La2Sc (Cmcm) by r2SCAN+SOC -> unit-cell volume (Z = 4) 398.4 Å³, volume per atom 33.20 Å³
natrite (Na2CO3) by PBE0 -> unit-cell volume (Z = 4) 277.0 Å³
CoNi2Si6 (P-3m1) by GFN1-xTB (tight binding) -> unit-cell volume 129.8 Å³, number of formula units Z 1
triclinic TaP2 (P-1) by SCAN+rVV10 -> unit-cell volume (6 atoms) 93.85 Å³
cubic HfSi (Fm-3m) by AM05 -> unit-cell volume (Z = 4) 147.9 Å³, volume per atom 18.49 Å³
trigonal HfTi4VN6 (P3m1) by N12 -> unit-cell volume (Z = 1) 112.6 Å³
monoclinic AgSnGe2Te4 (P2/m) by r2SCAN -> unit-cell volume (Z = 1) 217.4 Å³, volume per atom 27.17 Å³
KMnSn (P4/nmm) by PBE -> unit-cell volume 183.7 Å³, number of atoms in the cell 6